compound & symmetry & theory & rigidity modulus [GPa] & Young's modulus E [GPa] & Poisson's ratio σ & ρ_calc [g/cc] & bulk modulus of elasticity [GPa] & universal elastic anisotropy index \\
\hline
NbRuIrZn & F-43m, #216 & DFT-r2SCAN & 114 & 298 & 0.30 & 12.8 & 253 & 0.19 \\
MgMnCo2C & P4/mmm, #123 & DFT-r2SCAN & 88.8 & 217 & 0.22 & 5.95 & 131 & 0.26 \\
Ta3Cr2Ru & P4/mmm, #123 & DFT-r2SCAN & 95.8 & 253 & 0.32 & 13.8 & 239 & 0.49 \\
ZrRh4Zn2Ge & P4/mmm, #123 & DFT-r2SCAN & 75.9 & 202 & 0.33 & 10.2 & 201 & 0.58 \\